Computed values

formula; symmetry; method; remark; result
monoclinic TlPdSe; C2/m; r²SCAN; -; total magnetic moment 0.00 μB per formula unit
monoclinic Cs2LiAsO3; P21/m; HSE; -; net moment 0.00 μB/formula unit
monoclinic CaBC5; C2; r²SCAN; -; net magnetic moment per formula unit 0.00 μB
trigonal PdFe2Co; P3m1; WC; another spin order may be lower; magnetic moment per formula unit 7.24 μB